First-principles data

According to r²SCAN, Gd2Hf2O7 in C2/m (at 600 K) has a cubic-to-harmonic force ratio in percent at classical thermal displacements of 21, a percentage contribution of four-phonon processes to the scattering of heat-carrying phonons of 17 and a tunnelling contribution as a percentage of thermal conductivity of 16.

According to PET-OMat-S (machine-learned potential), VNb2Mn3 in P4/mmm, no. 123 has a VRH shear modulus G of 88.69 GPa, a VRH-averaged elastic modulus E of 232.9 GPa, an elastic tensor component C11 of 388.7 GPa, an elastic tensor component C12 of 110.4 GPa, an elastic tensor component C13 of 120.2 GPa and an elastic tensor component C33 of 389.1 GPa.

At the r²SCAN with HSE06 band edges level, substitutional Eu on the La site in tetragonal LaNbO4 (in the growth that favours it most) (remark: further charges may be stable) shows a ΔH_f (E_F = E_VBM + E_g/2) of 0.07 eV.

At the r²SCAN level, GaP2O6F in C2/c, no. 15 (remark: has imaginary modes; without LO-TO splitting) shows a highest-frequency Γ mode without LO–TO splitting of 1370 cm-1.

According to r²SCAN+rVV10, ThOI in R-3m, no. 166 has an effective mass of electrons of 0.93 mₑ.

At the r²SCAN+rVV10 level, F-43m ZnSe(110) covered by P3221 SiO2(10-10) shows a closest atomic contact across the interface of 1.83 Å.

At the HSE06 + SOC level, electrons in Sr6HfO8 in Fm-3m shows a (S²σ/τ)_max at room temperature subject to abs(S) ≥ 100 μV/K of 2.8 ×10¹⁰ W/(m K² s) and a (S²σ/τ)_max at T = 600 K subject to abs(S) ≥ 100 μV/K of 11 ×10¹⁰ W/(m K² s).

At the r²SCAN level, Sc2AgIn in Fm-3m, no. 225 shows a shear modulus G of 39.9 GPa, a modulus of elasticity in tension of 103 GPa, a Poisson ratio of 0.29, a density of 6.10 g/cc, an inverse volume compressibility of 81.5 GPa and an elastic anisotropy (universal index) of 0.93.

At the r²SCAN with HSE06 band edges level, substitutional S on the P site in Ag2Cd3P10 in R3m, no. 160 (site 9b at 0.18 0.82 0.24) shows a (+1/0) defect level above the top of the valence band of 1.21 eV, a (+1/0) defect level below the bottom of the conduction band of 0.32 eV, a (0/-1) defect level above the top of the valence band of 1.23 eV and a (0/-1) defect level below the bottom of the conduction band of 0.29 eV.

At the r²SCAN level, LiEuCu2F8 in I422, no. 97 shows a Cu–F nearest-neighbor distance of 1.89 Å, a Li–F nearest-neighbor distance of 2.30 Å and a Eu–F nearest-neighbor distance of 2.32 Å.

According to r²SCAN+rVV10 with HSE06 band edges, a Pm-3m VRh3(100) contact on F-43m AlAs(100) (remark: this method failed a lab check: a barrier's change between two metals on one substrate) has an n-type Schottky barrier height of 1.46 eV and a p-type Schottky barrier height of 0.51 eV.

According to PET-OMAD-S (machine-learned potential), Zr5In3 in Cmmm, no. 65 has a ΔE_f of -0.31 eV atom⁻¹.